With DFT-r2SCAN, we obtain for GeSbScSe4 (No. 119) a unit cell volume (14 atoms) of 348.3 Å³. With DFT-r2SCAN, we obtain for AlGaInO6Y (No. 146) a volume of the conventional unit cell (hexagonal axes) of 319.8 Å³ and a number of atoms in the cell of 30. Calculations on Al5Ni3Sc2 (No. 36) with DFT-r2SCAN yield a cell volume of 603.6 Å³ and a number of formula units Z of 4. Calculations on CaNb2O8Th (No. 5) with DFT-r2SCAN yield a unit cell volume of 313.0 Å³, a number of atoms in the cell of 24 and a volume per atom of 13.04 Å³. With DFT-r2SCAN, we obtain for Pb3Se2Te (C2/c) a unit cell volume of 750.5 Å³ and a number of atoms in the cell of 24. With DFT-HSE06, we obtain for CdCu2Se2SiTe2 (No. 5) a volume of the conventional unit cell of 406.4 Å³ and a number of atoms in the cell of 16. Calculations on NaAlGe2O6 (P1) with DFT-r2SCAN yield a unit-cell volume (Z = 2) of 319.2 Å³. With HSE12, we obtain for Ti3Si5Ge (C2) a unit-cell volume (Z = 2) of 253.3 Å³.